RuFe2MgC (P4/mmm) by DFT (r2SCAN) → bulk resistivity times mean free path along the axis where the product is largest 32.3 ×10⁻¹⁶ Ω m²